Simulation summary

We ran r²SCAN on Mn$_{3}$Be$_{2}$Si$_{4}$ in No. 15 and found that its J$_{s}$ is 0.12 T and its spin polarization at E$_{F}$ is -100 %.